Computed values

Experiment gives Sb2O3 (Fd-3m) a formation enthalpy of -708.8 kJ/mol (cubic, 298 K). r2SCAN+D3 predicts that cubic antimony(III) oxide has an E_form of -1.4 eV/atom.
r2SCAN+rVV10 gives chair graphane (CH) an E_form of -0.1 eV/atom.
r2SCAN+rVV10 predicts that thortveitite-type zinc pyrovanadate has a density ρ of 4.36 g/cc, an E_hull (compound itself excluded from the hull) of 14 meV per atom and a cohesive energy per atom of 5.27 eV/atom.
PET-OMAD-S (machine-learned potential) predicts that Al3 Co1 Ni1 Ru1 (space group P4mm, #99) has a bulk modulus B of 178 GPa.
As measured, PbBr2 (Pnma) has a refractive index of 2.53 (white light). r2SCAN, of the electrons alone, at long wavelengths gives cotunnite-type lead(II) bromide (space group Pnma, #62) a double refraction of 0.104 and a n of 2.358.
Experimentally, LiAlSiO4 (α-eucryptite) has a density of 2.67 g/cm³. r2SCAN gives LiAlSiO4 (space group C2221) a density ρ of 2.60 g/cc, an E_hull (compound itself excluded from the hull) of 47 meV per atom and a cohesive energy per atom of 6.02 eV/atom.
r2SCAN predicts that Cs5 Lu3 O23 Sn8 (space group P-1, #2) has a density ρ of 5.58 g/cc and a cohesive energy per atom of 4.95 eV/atom.
r2SCAN predicts that Fe2 P2 Th1 (space group P4/nmm, #129) has an E_form of -0.8 eV/atom.
r2SCAN gives Ni2RhPtSi2 (space group P-62m) a density ρ of 10.61 g/cc, a cohesive energy per atom of 5.60 eV/atom and a Fermi-level density of states of 0.40 per eV per atom.
PBE predicts that Eu1 In5 Mg2 (space group P4/mmm, #123) has a max. atomic moment of 6.81 μ_B, a saturation magnetisation μ_0M_s of 0.00 T, an absolute spin polarisation at the Fermi level of 0.0 % and an energetic preference for ferromagnetism over the lowest-lying alternative ordering of -14 meV per magnetic atom.
PBE predicts that Be3N2 (space group P63/mmc) has a bulk modulus B of 212 GPa.
r2SCAN predicts that Be4 Co1 Sc1 (space group Cmmm, #65) has a density ρ of 3.61 g/cc, a cohesive energy per atom of 4.20 eV/atom and a Fermi-level density of states of 0.35 per eV per atom.
linear response in PBEsol gives B2 Ir2 Zn1 (space group I4/mmm, #139) an electron-phonon coupling strength of 0.11.
HSEsol predicts that Ag1 Cl6 Cs2 Cu1 (space group I4/mmm, #139) has a magnetic moment of 0.0 μB/atom.
r2SCAN predicts that FeNiPt2 (space group P4/mmm) has a magnetic moment of 1.3 μB/atom.
r2SCAN predicts that ordered Ga0.5Al0.5N (space group P4/mmm, #123) (uniaxial strain ε = -2% along [001]) has a lowest optical-branch frequency at the BZ center (negative for an imaginary mode) of 227.6 1/cm.
r2SCAN+rVV10 predicts that PbEuO2Cl (space group Cmcm) has a magnetic moment of 1.2 μB/atom.
Boltzmann equation in r2SCAN gives BaGa2Te4 (space group Cccm) (temperature: 300, grain: 50) a mean κ_lat at room temperature obtained by solving the phonon Boltzmann equation with r2SCAN force constants of 1.56 W/(m·K) and a lattice contribution to the thermal conductivity κ_lat (300 K, 50 nm grains, r2SCAN) of 1.0 W/(m·K).
r2SCAN predicts that In3 Li1 (space group P63/mmc, #194) has a magnetic moment of 0.0 μB/atom.
r2SCAN+D4 gives an ultrathin sheet of aluminium chloride (AlCl3) (space group C2/m, #12) (3 ML) an energy of cleavage of 0.2 J/m².
r2SCAN+rVV10 gives Hg4B6O11 (space group Cm) a calculated energy gap of 2.6 eV.
rev-vdW-DF2 gives P1 S2 Zr2 (space group P-3m1, #164) a density ρ of 4.38 g/cc and a Fermi-level density of states of 0.36 per eV per atom.
r2SCAN+rVV10 gives Tl4InTe3 (space group I4/mcm) a bulk modulus B of 32 GPa.
r2SCAN predicts that Se2 Th1 Y1 (space group R-3m, #166) has an E_form of -1.9 eV/atom.